With r2SCAN+rVV10 with HSE06 band edges, we obtain for ZnSiAs2 (100) (I-42d)/ZnGeAs2 (100) (I-42d), fit 3 (remark: not checked against measurements) a VBO (ZnSiAs2 − ZnGeAs2) of -0.27 eV and a CBO (ZnSiAs2 − ZnGeAs2) of 0.41 eV.

With r2SCAN+rVV10 with HSE06 band edges, we obtain for Th2N2Te (101) (I4/mmm)/ZrO2 (101) (P42/nmc) a VBO (Th2N2Te − ZrO2) of 3.19 eV and a CBO (Th2N2Te − ZrO2) of -0.46 eV.

Calculations on ZnAs2 (100) (P21/c)/BiI3 (01-12) (R-3) with r2SCAN+rVV10 with HSE06 band edges yield a VBO (ZnAs2 − BiI3) of 1.68 eV.

Calculations on TlAgTe (100) (Pnma)/MoTe2 (0001) (P63/mmc) with r2SCAN+rVV10 with HSE06 band edges yield a VBO (TlAgTe − MoTe2) of 0.556 eV and a CBO (TlAgTe − MoTe2) of 0.227 eV.

With r2SCAN+rVV10 with HSE06 band edges, we obtain for LiF (100) (Fm-3m)/AlAs (100) (F-43m) a VBO (LiF − AlAs) of -6.26 eV and a CBO (LiF − AlAs) of 3.61 eV.

With r2SCAN+rVV10 with HSE06 band edges, we obtain for MnS (100) (Fm-3m)/La2SiO5 (100) (P21/c) a VBO (MnS − La2SiO5) of 2.37 eV and a CBO (MnS − La2SiO5) of -1.05 eV.

Calculations on Ge2Sb2Te5 (0001) (P-3m1)/Se (10-10) (P3121) with r2SCAN+rVV10 with HSE06 band edges yield a VBO (Ge2Sb2Te5 − Se) of 0.57 eV and a CBO (Ge2Sb2Te5 − Se) of -0.67 eV.

With r2SCAN+rVV10 with dielectric-dependent hybrid r2SCAN band edges, we obtain for CdSe (100) (F-43m)/InGaSb2 (001) (P-4m2) [zincblende (100)], fit 4 (remark: not checked against measurements) a VBO (CdSe − InGaSb2) of -1.39 eV and a CBO (CdSe − InGaSb2) of 0.31 eV.